Calculated properties

MgRuNiGa in F-43m; MACE-MPA-0 (machine-learned potential); unit cell volume (16 atoms): 220.7 Å³; volume per atom: 13.79 Å³